Computed values

## FePd2Pt2 in I4/mmm, no. 139
r2SCAN results
mean net atomic charge of Fe from Bader analysis: 0.87 e
mean net atomic charge of Pd from Bader analysis: 0.02 e
mean net atomic charge of Pt from Bader analysis: -0.46 e

## LaRhAl4Si2 in P4/mmm, no. 123
r2SCAN results
mean net atomic charge of La from Bader analysis: 1.42 e
mean net atomic charge of Rh from Bader analysis: -4.41 e
mean net atomic charge of Al from Bader analysis: 1.72 e
mean net atomic charge of Si from Bader analysis: -1.94 e

## Cs2LaGdS4 in P-3m1
r2SCAN+rVV10 results
mean net atomic charge of Cs from Bader analysis: 0.78 e
mean net atomic charge of La from Bader analysis: 1.91 e
mean net atomic charge of Gd from Bader analysis: 1.96 e
mean net atomic charge of S from Bader analysis: -1.36 e

## BaAuBi3 in Pmn21, no. 31
r2SCAN+rVV10 results
mean net atomic charge of Ba from Bader analysis: 1.29 e
mean net atomic charge of Au from Bader analysis: -0.76 e
mean net atomic charge of Bi from Bader analysis: -0.18 e